Calculated properties

formula & space group & functional & result \\
\hline
SrAuGa & No. 187 & r²SCAN & unscreened Drude plasma frequency ħω_p 5.50 eV; lowest bare plasma energy over all polarisations 5.11 eV; lowest plasmon excitation energy 3.48 eV; photon-energy span of the clear window above the plasmon 0.00 eV; Q_LSP (−ε′/ε″) at 633 nm 0.65; opaque-surface solar absorptance α_sol 32 % \\
Mg2Tl & No. 189 & r²SCAN & unscreened Drude plasma frequency ħω_p 5.28 eV; lowest bare plasma energy over all polarisations 4.21 eV; lowest plasmon excitation energy 10.90 eV; Q_LSP (−ε′/ε″) at 633 nm 0.60; opaque-surface solar absorptance α_sol 26 %; visible light transmittance of a 10 nm film 11 % \\